DFT results

monoclinic ZrO₂, missing O atom; r2SCAN meta-GGA; E(2+/+) - E_VBM 2.86 eV; E(+/0) - E_VBM 3.33 eV; E(0/-) - E_VBM 4.14 eV
monoclinic Au₄TiCu intermetallic (C2/m), superlattice with a 2 + 2 repeat; DFT (PBEsol); electronic density of states near the Fermi level (within about 0.4 eV) 0.558 states/eV per atom
rhombohedral thallium cerium telluride (TlCeTe₂) (R-3m); r²SCAN+rVV10; average partial charge on thallium by Bader partitioning 0.49 e; average partial charge on cerium by Bader partitioning 1.69 e; average partial charge on tellurium by Bader partitioning -1.09 e
hexagonal lithium tantalum oxide (LiTaO₂) (P6₃/mmc), missing Ta atom, in the growth limit that most favours this defect; r²SCAN with HSE06 band edges; formation energy at the VBM for charge state +1 2.22 eV; formation energy at the VBM for charge state 0 2.53 eV; formation energy at the VBM for charge state -1 3.17 eV; formation energy at the VBM for charge state -2 4.28 eV; formation energy at the VBM for charge state -3 6.34 eV
trigonal potassium thallium zirconium fluoride (KTlZrF₆) (P-31c); r2SCAN meta-GGA; average partial charge on potassium by Bader partitioning 0.91 e; average partial charge on thallium by Bader partitioning 0.92 e; average partial charge on zirconium by Bader partitioning 2.86 e; average partial charge on fluorine by Bader partitioning -0.78 e
rhombohedral Ca₂Ir₃Ga intermetallic (R-3m); r2SCAN meta-GGA; heat of formation -0.6 eV atom⁻¹
wurtzite-stannite Cu₂HgSiS₄, S-site N, 2a position with (x, y, z) = (0, 0.36, 0.09); r²SCAN with HSE06 band edges (remark: further charges may be stable); E(0/-) - E_VBM 0.52 eV; E_CBM - E(0/-) 1.12 eV
Ti3VN4 (Pm-3m), at 300 K; r2SCAN meta-GGA (remark: metallic, and in good metals electrons carry most of the heat; the lattice part leaves out scattering by electrons, so may be too high); κ_lat 56 W/m·K; isotope-pure lattice thermal conductivity (LTC) 62 W/m·K; lattice thermal conductivity κL for 100 nm grains 19 W/m·K; lattice component of thermal diffusivity 17 mm²/s; CV 3.25 MJ/(m³ K); anharmonic phonon line width in % of frequency (heat-capacity-weighted average) 1.2